Calculations on MgSeO$_3$ (Pnma) with r2SCAN yield a total magnetic moment per formula unit of 0.00 μB.